DFT-HSE06 run on Ag2SnTe3 [Cmc21], (110) surface, film 13.5 angstroms in thickness finished: surface energy per unit area = 0.22 J/m2
DFT-r2SCAN run on Cu2AuVSe4 [P-42c], (112) surface (remark: may be polar) finished: surface energy per unit area = 0.51 J/m2
DFT-r2SCAN run on CaMg8Be7Te16 [I-4], (114) surface finished: surface energy per unit area = 0.34 J/m2
r2SCAN+rVV10 run on Nd2BiTe4 [Imma], (011) surface finished: surface energy per unit area = 0.40 J/m2